## ordered RbI0.5Cl0.5 (No. 38)
PET-OMAD-S (machine-learned potential) results
average volume per atom: 41 Å^3/atom

## NbHfGe2 (No. 187), at 5 GPa
DFT-PBEsol results
average volume per atom: 18 Å^3/atom